Computed values

With r2SCAN, we obtain for PdAuZn6 (C2/m) a states at the Fermi level of 0.23 per eV per atom. With r²SCAN+rVV10, we obtain for glassy Si26.7Y8O65.3 (remark: a learned potential made the glass) a Cahill-Pohl minimum thermal conductivity at 300 K of 0.96 W/(m K), a Cahill-Pohl minimum thermal conductivity at high temperature of 1.1 W/(m K), a longitudinal speed of sound of 5.27 km/s and a transverse speed of sound of 3.06 km/s. Calculations on C12H18F4O6 (P21212) with HSE06 yield a theoretical band gap of 7.04 eV. With r²SCAN+rVV10 shifted to the HSE06 gap, we obtain for CsYHgSe3 (Cmcm) a theoretical onset above band gap of 0.10 eV, an onset of direct absorption at 10 per μm of 3.25 eV, a direct absorption at 589 nm of 0.00 per μm and an efficiency of an ideal solar cell 0.5 μm thick by direct absorption of 13.2 %.